{"formula": "KBeCmF₆", "sg": "P2₁/m", "xc": "r²SCAN", "energy above hull [meV/atom]": 1, "cohesive energy [eV/atom]": 5.30, "density [g/cm³]": 5.40, "net moment [μB per formula unit]": 0.00, "formation energy with spin-orbit coupling [eV/atom]": -3.764}
{"formula": "C26H28N4O10", "sg": "P-1", "xc": "r2SCAN+rVV10", "energy above hull [meV/atom]": 167, "cohesive energy [eV/atom]": 4.98, "density [g/cm³]": 1.53}